VMoC2 (space group R-3m); DFT (r2SCAN); volume of the conventional unit cell (hexagonal axes, Z = 6) 233.3 Å³